First-principles data

According to r2SCAN+rVV10, ZnNiP (space group I4/mmm) has a unit cell volume (12 atoms) of 154.5 Å³. According to DFT (PBEsol), Mn2NiAl2B2 (space group Cmmm) has a unit cell volume of 135.7 Å³ and a number of atoms in the cell of 14. According to PBEsol+D3(BJ), GaAl2P3 (space group P3m1) has a unit cell volume of 120.5 Å³ and a number of atoms in the cell of 6. According to DFT (PBEsol), In2AlNP2 (space group P3m1) has a unit cell volume of 121.4 Å³ and a number of formula units Z of 1. At the DFT (PBEsol) level, Sc4O3 (space group Cmmm) shows a unit cell volume of 174.4 Å³ and a number of formula units Z of 2. According to DFT (PBEsol), CsInBr3 (space group R-3) has a unit cell volume (hexagonal axes) of 1097 Å³ and a number of atoms in the cell of 30. According to DFT (r2SCAN), Rb4ZnAs2 (space group R-3m) has a unit cell volume (hexagonal axes, Z = 3) of 860.2 Å³. According to r2SCAN+SOC, Mg2Sc2Pt4B (space group I4/mmm) has a unit cell volume (18 atoms) of 290.5 Å³. According to DFT (LDA), CaZrN2 (space group P4/nmm) has a unit cell volume (Z = 2) of 122.8 Å³. According to MS-PBEl, CoIr3Sb4Te4 (space group R3) has a unit cell volume (hexagonal axes, Z = 3) of 771.6 Å³. According to r2SCAN-L, SnPbAuBr7 (space group P1) has a unit cell volume of 321.4 Å³ and a number of formula units Z of 1. At the hybrid DFT (HSE06) level, Ba2Zn4AlGaCd2 (space group Amm2) shows a unit cell volume of 487.3 Å³ and a number of formula units Z of 2. According to WC, PdGeTe (space group Pmn21) has a unit cell volume (6 atoms) of 127.9 Å³ and a volume per atom of 21.32 Å³. According to DFT (r2SCAN), ThFeNi4 (space group F-43m) has a unit cell volume (Z = 4) of 336.7 Å³. At the DFT (r2SCAN) level, delta-AuSn shows a unit cell volume (4 atoms) of 91.81 Å³. At the DFT (r2SCAN) level, FrY(BH4)4 (space group I41/a) shows a unit cell volume of 1097 Å³, a number of formula units Z of 4 and a volume per atom of 12.47 Å³. At the r2SCAN+rVV10 level, PbGeTeS (space group R3m) shows a unit cell volume (hexagonal axes, 12 atoms) of 326.4 Å³. According to DFT (PBE), ScInN2 (space group R-3m) has a unit cell volume (hexagonal axes) of 293.9 Å³ and a number of formula units Z of 6. According to DFT (r2SCAN), BaAg2SnS4 (space group I-42m) has a unit cell volume (16 atoms) of 402.2 Å³ and a volume per atom of 25.14 Å³. According to r2SCAN+D4, LiB28N28 (space group P-1) has a unit cell volume of 498.8 Å³ and a number of atoms in the cell of 57. According to MACE-MPA-0 (machine-learned potential), La4AlSiNO8 (space group P21/c) has a unit cell volume of 948.1 Å³ and a number of atoms in the cell of 60. According to DFT (LDA), Pd2CuAl (space group P4/mmm) has a unit cell volume (Z = 1) of 52.19 Å³. At the PBE+D3 level, wurtzite CdSe (space group P63mc) shows a unit cell volume (Z = 2) of 115.5 Å³. At the DFT (r2SCAN) level, InSn (space group P63/mmc) shows a unit cell volume (Z = 2) of 107.4 Å³.